According to r²SCAN, triclinic W₆Mo (P1̄) has a unit-cell volume of 111.1 Å³, a number of formula units Z of 1 and a volume per atom of 15.88 Å³. According to SCAN, rock-salt ZrC (Fm-3m) has a unit cell volume of 103.7 Å³ and a number of formula units Z of 4.